Computed values

Sr₂TeO₅ in P2₁/c by DFT (r2SCAN) -> cell volume V (Z = 4) 471.7 Å³, volume per atom 14.74 Å³
hcp lanthanum in P6₃/mmc by DFT-PBE -> cell volume V 75.38 Å³, number of atoms in the cell 2
Be₂Ru₂Sm in I4/mmm by DFT (r2SCAN) -> unit cell volume 151.9 Å³, number of atoms in the cell 10, volume per atom 15.19 Å³
Ru₆ZrSrSi₄ in P6/mmm by DFT-PBEsol -> unit cell volume 189.2 Å³, number of atoms in the cell 12
Al₂La₂Ca in Cmmm by PET-MAD-S 1.6 (machine-learned potential) -> cell volume 315.1 Å³, number of atoms in the cell 10
Sn₂Ag in C2/m by DFT (LDA) -> unit cell volume 271.7 Å³, number of formula units Z 4
body-centered cubic tantalum by DFT-PBEsol -> conventional cell volume 35.39 Å³, number of atoms in the cell 2
CoZrBC in P4/nmm by DFT (r2SCAN) -> cell volume V (Z = 2) 84.29 Å³
Cu3Au-type Pt₃Zn by TM -> cell volume 58.10 Å³, number of atoms in the cell 4
ordered In₀.₇₅Al₀.₁₂₅Ga₀.₁₂₅N in Cm by SevenNet-l3i5 (machine-learned potential) -> volume of the conventional unit cell 471.4 Å³, number of atoms in the cell 32
InSc₂N₃ in Immm by MS0 -> cell volume 143.2 Å³, number of atoms in the cell 12, volume per atom 11.93 Å³
MoTa₂HfC₄ in C2/m by DFT (r2SCAN) -> unit-cell volume (16 atoms) 179.7 Å³
InNb₆Ta in R3̄m by DFT (r2SCAN) -> unit cell volume (hexagonal axes) 440.9 Å³, number of atoms in the cell 24, volume per atom 18.37 Å³
ordered In₀.₅Ga₀.₅Sb in C222 by DFT-PBEsol -> unit cell volume 198.7 Å³, number of atoms in the cell 8, volume per atom 24.84 Å³
Hg₂Pd₄Mg₃ in P3̄m1 by MACE-MPA-0 (machine-learned potential) -> volume of the unit cell 158.8 Å³, number of atoms in the cell 9
Li₂CP₂ in I4/mmm by DFT (LDA) -> unit-cell volume 227.3 Å³, number of formula units Z 2
IrRhFeV in I4̄m2 by DFT (r2SCAN) -> unit-cell volume (8 atoms) 107.0 Å³
wurtzite CdTe in P63mc by DFT-PBEsol -> unit-cell volume 137.5 Å³, number of atoms in the cell 4
V₂GaO₆ in P2₁/c by DFT (r2SCAN) -> unit-cell volume 179.1 Å³, number of formula units Z 2
Os3Al2Ge2Si in P-4n2 by hybrid DFT (HSE06) -> unit cell volume 461.1 Å³, number of atoms in the cell 32
InHfPt₂ in Fm3̄m by DFT (r2SCAN) -> conventional cell volume (Z = 4) 285.1 Å³
BaRbAs in P6̄2m by hybrid DFT (HSE06) -> unit cell volume 337.1 Å³, number of atoms in the cell 9
Li2CuSbS4 in Pc by DFT-PBEsol -> conventional cell volume 332.5 Å³, number of atoms in the cell 16, volume per atom 20.78 Å³
YSrF₅ in P4/mmm by DFT (r2SCAN) -> unit cell volume (7 atoms) 90.86 Å³